First-principles data

Ti2PdSi2 (space group P4/mbm)
functional: MS-B86bl
remark: doubtful: it includes the strain energy of another functional's geometry
ΔEf: -0.8 eV per atom

V2TiB6 (space group P6/mmm, #191)
functional: DFT-r2SCAN
imaginary part of the interband dielectric function at 3 eV: 15
imaginary part of the interband dielectric function at 5 eV: 9.1